First-principles data

| Formula | Space group | Method | Cell volume V (60 atoms) [Å³] |
|---|---|---|---|
| triclinic Ga2O3Si | P1 | r²SCAN | 876.0 |